Computed values

crystal; symmetry; functional; remark; result
AlCdSbTe; R3m; HSE06 + spin-orbit coupling; -; Seebeck coefficient S (undoped, DOS scattering, 900 K) -810 uV/K
Sr2C3; Fdd2; r2SCAN + spin-orbit coupling; The undoped crystal's own electrons and holes change the coefficient by 10 μV/K or more up to 10¹⁸ per cm³ at 900 K, and the second set's often at heavier doping and lower temperature too. Those values hang on the gap, and on giving electrons and holes the same relaxation time. r2SCAN usually makes a gap too narrow. HSE06 gives these bands a gap of 1.70 eV; Seebeck coefficient S (undoped, DOS scattering, 900 K) 6 uV/K
osmium disilicide (OsSi2); C2/m; r2SCAN + spin-orbit coupling; The undoped crystal's own electrons and holes change the coefficient by 10 μV/K or more up to 10²⁰ per cm³ at 300 K, up to 10²⁰ at 600 K and up to 10²¹ at 900 K, and the second set's often at heavier doping and lower temperature too. Those values hang on the overlap, and on giving electrons and holes the same relaxation time. HSE06 gives these bands a gap of 0.24 eV; "Seebeck coefficient S (undoped, DOS scattering, 300 K) 6 uV/K; Seebeck coefficient S (undoped, DOS scattering, 600 K) 16 uV/K; Seebeck coefficient S (undoped, DOS scattering, 900 K) 25 uV/K"
CuAg2PO4; P1; r2SCAN + spin-orbit coupling; The undoped crystal's own electrons and holes change the coefficient by 10 μV/K or more up to 10¹⁹ per cm³ at 600 K and up to 10²⁰ at 900 K, and the second set's often at heavier doping and lower temperature too. Those values, of which some even have their sign reversed, hang on the gap, and on giving electrons and holes the same relaxation time. r2SCAN usually makes a gap too narrow. HSE06 gives these bands a gap of 1.60 eV; "Seebeck coefficient S (undoped, DOS scattering, 600 K) -592 uV/K; Seebeck coefficient S (undoped, DOS scattering, 900 K) -424 uV/K"
Cu3POSe3; Cm; HSE06 + spin-orbit coupling; -; "Seebeck coefficient S (undoped, DOS scattering, 600 K) -828 uV/K; Seebeck coefficient S (undoped, DOS scattering, 900 K) -480 uV/K"
LaPS; Pnma; r2SCAN + spin-orbit coupling; The undoped crystal's own electrons and holes change the coefficient by 10 μV/K or more up to 10¹⁹ per cm³ at 600 K and up to 10²⁰ at 900 K, and the second set's often at heavier doping and lower temperature too. Those values, of which some even have their sign reversed, hang on the gap, and on giving electrons and holes the same relaxation time. r2SCAN usually makes a gap too narrow. HSE06 gives these bands a gap of 0.73 eV; "Seebeck coefficient S (undoped, DOS scattering, 300 K) -810 uV/K; Seebeck coefficient S (undoped, DOS scattering, 600 K) -416 uV/K; Seebeck coefficient S (undoped, DOS scattering, 900 K) -285 uV/K"
Nb2Li6O7; P-1; r2SCAN + spin-orbit coupling; The undoped crystal's own electrons and holes change the coefficient by 10 μV/K or more up to 10¹⁹ per cm³ at 600 K and up to 10²⁰ at 900 K, and the second set's often at heavier doping and lower temperature too. Those values hang on the gap, and on giving electrons and holes the same relaxation time. r2SCAN usually makes a gap too narrow. HSE06 gives these bands a gap of 1.28 eV; "Seebeck coefficient S (undoped, DOS scattering, 300 K) -596 uV/K; Seebeck coefficient S (undoped, DOS scattering, 600 K) -284 uV/K; Seebeck coefficient S (undoped, DOS scattering, 900 K) -152 uV/K"
tellurium (Te); R-3; HSE06 + spin-orbit coupling; -; "Seebeck coefficient S (undoped, DOS scattering, 600 K) -191 uV/K; Seebeck coefficient S (undoped, DOS scattering, 900 K) -68 uV/K"
SnSiP3; Pnma; r2SCAN + spin-orbit coupling; The undoped crystal's own electrons and holes change the coefficient by 10 μV/K or more up to 10²¹ per cm³ at 300 K, up to 10²¹ at 600 K and up to 10²¹ at 900 K, and the second set's often at heavier doping and lower temperature too. Those values, of which some even have their sign reversed, hang on the overlap, and on giving electrons and holes the same relaxation time. r2SCAN can close a real gap. HSE06 gives these bands no gap; "Seebeck coefficient S (undoped, DOS scattering, 300 K) -15 uV/K; Seebeck coefficient S (undoped, DOS scattering, 600 K) -14 uV/K; Seebeck coefficient S (undoped, DOS scattering, 900 K) -14 uV/K"
GaAlP2; I-42d; r2SCAN + spin-orbit coupling; -; Seebeck coefficient S (undoped, DOS scattering, 900 K) -478 uV/K
ReTi2B2; P4/mbm; r2SCAN + spin-orbit coupling; The undoped crystal's own electrons and holes change the coefficient by 10 μV/K or more up to 10²¹ per cm³ at 300 K, up to 10²¹ at 600 K and up to 10²¹ at 900 K, and the second set's often at heavier doping and lower temperature too. Those values hang on the overlap, and on giving electrons and holes the same relaxation time. r2SCAN can close a real gap. HSE06 gives these bands no gap; "Seebeck coefficient S (undoped, DOS scattering, 300 K) 4 uV/K; Seebeck coefficient S (undoped, DOS scattering, 600 K) 6 uV/K; Seebeck coefficient S (undoped, DOS scattering, 900 K) 8 uV/K"
silver gallium telluride (AgGaTe2); I-42d; HSE06 + spin-orbit coupling; -; "Seebeck coefficient S (undoped, DOS scattering, 600 K) -875 uV/K; Seebeck coefficient S (undoped, DOS scattering, 900 K) -590 uV/K"
BaSbSe2F; P-1; HSE06 + spin-orbit coupling; -; Seebeck coefficient S (undoped, DOS scattering, 900 K) -989 uV/K
AlSr3Sb3; Cmce; r2SCAN + spin-orbit coupling; The undoped crystal's own electrons and holes change the coefficient by 10 μV/K or more up to 10¹⁹ per cm³ at 900 K, and the second set's often at heavier doping and lower temperature too. Those values hang on the gap, and on giving electrons and holes the same relaxation time. r2SCAN usually makes a gap too narrow. HSE06 gives these bands a gap of 0.83 eV; "Seebeck coefficient S (undoped, DOS scattering, 300 K) -480 uV/K; Seebeck coefficient S (undoped, DOS scattering, 600 K) -267 uV/K; Seebeck coefficient S (undoped, DOS scattering, 900 K) -165 uV/K"
HgCd7Te8; F-43m; r2SCAN + spin-orbit coupling; The undoped crystal's own electrons and holes change the coefficient by 10 μV/K or more up to 10¹⁸ per cm³ at 900 K, and the second set's often at heavier doping and lower temperature too. Those values hang on the gap, and on giving electrons and holes the same relaxation time. r2SCAN usually makes a gap too narrow. HSE06 gives these bands a gap of 1.00 eV; "Seebeck coefficient S (undoped, DOS scattering, 600 K) -523 uV/K; Seebeck coefficient S (undoped, DOS scattering, 900 K) -344 uV/K"
IrBaP; P213; r2SCAN + spin-orbit coupling; The undoped crystal's own electrons and holes change the coefficient by 10 μV/K or more up to 10²¹ per cm³ at 300 K, up to 10²¹ at 600 K and up to 10²¹ at 900 K, and the second set's often at heavier doping and lower temperature too. Those values, of which some even have their sign reversed, hang on the overlap, and on giving electrons and holes the same relaxation time. r2SCAN can close a real gap. HSE06 gives these bands no gap; "Seebeck coefficient S (undoped, DOS scattering, 300 K) -27 uV/K; Seebeck coefficient S (undoped, DOS scattering, 600 K) -36 uV/K; Seebeck coefficient S (undoped, DOS scattering, 900 K) -45 uV/K"
HgCu2SiSe2S2; C2; HSE06 + spin-orbit coupling; -; "Seebeck coefficient S (undoped, DOS scattering, 600 K) -981 uV/K; Seebeck coefficient S (undoped, DOS scattering, 900 K) -658 uV/K"
niobium(III) oxide (Nb2O3); C2/c; r2SCAN + spin-orbit coupling; The undoped crystal's own electrons and holes change the coefficient by 10 μV/K or more up to 10²¹ per cm³ at 300 K, up to 10²¹ at 600 K and up to 10²¹ at 900 K, and the second set's often at heavier doping and lower temperature too. Those values, of which some even have their sign reversed, hang on the overlap, and on giving electrons and holes the same relaxation time. r2SCAN can close a real gap. HSE06 gives these bands no gap; "Seebeck coefficient S (undoped, DOS scattering, 300 K) -9 uV/K; Seebeck coefficient S (undoped, DOS scattering, 600 K) -27 uV/K; Seebeck coefficient S (undoped, DOS scattering, 900 K) -40 uV/K"
FeMnTaGe; F-43m; r2SCAN + spin-orbit coupling; The undoped crystal's own electrons and holes change the coefficient by 10 μV/K or more up to 10¹⁸ per cm³ at 600 K and up to 10¹⁹ at 900 K, and the second set's often at heavier doping and lower temperature too. Those values hang on the gap, and on giving electrons and holes the same relaxation time. HSE06 gives these bands a gap of 1.21 eV; "Seebeck coefficient S (undoped, DOS scattering, 300 K) 193 uV/K; Seebeck coefficient S (undoped, DOS scattering, 600 K) 281 uV/K; Seebeck coefficient S (undoped, DOS scattering, 900 K) 246 uV/K"
CaAg2SiTe4; I-42m; HSE06 + spin-orbit coupling; -; Seebeck coefficient S (undoped, DOS scattering, 900 K) -267 uV/K
Cd2OS; Cm; r2SCAN + spin-orbit coupling; The undoped crystal's own electrons and holes change the coefficient by 10 μV/K or more up to 10¹⁸ per cm³ at 600 K and up to 10¹⁹ at 900 K, and the second set's often at heavier doping and lower temperature too. Those values, of which some even have their sign reversed, hang on the gap, and on giving electrons and holes the same relaxation time. r2SCAN usually makes a gap too narrow. HSE06 gives these bands a gap of 1.19 eV; "Seebeck coefficient S (undoped, DOS scattering, 300 K) -884 uV/K; Seebeck coefficient S (undoped, DOS scattering, 600 K) -417 uV/K; Seebeck coefficient S (undoped, DOS scattering, 900 K) -266 uV/K"
ZnIn3AsSe4; P1; HSE06 + spin-orbit coupling; -; Seebeck coefficient S (undoped, DOS scattering, 900 K) -870 uV/K
Ag2BaSiSe4; I-42m; HSE06 + spin-orbit coupling; -; "Seebeck coefficient S (undoped, DOS scattering, 600 K) -831 uV/K; Seebeck coefficient S (undoped, DOS scattering, 900 K) -580 uV/K"
BaSrAs6; Cm; r2SCAN + spin-orbit coupling; The undoped crystal's own electrons and holes change the coefficient by 10 μV/K or more up to 10²⁰ per cm³ at 300 K, up to 10²⁰ at 600 K and up to 10²⁰ at 900 K, and the second set's often at heavier doping and lower temperature too. Those values, of which some even have their sign reversed, hang on the overlap, and on giving electrons and holes the same relaxation time. r2SCAN can close a real gap. HSE06 gives these bands a gap of 0.03 eV; "Seebeck coefficient S (undoped, DOS scattering, 300 K) 12 uV/K; Seebeck coefficient S (undoped, DOS scattering, 600 K) 15 uV/K; Seebeck coefficient S (undoped, DOS scattering, 900 K) 22 uV/K"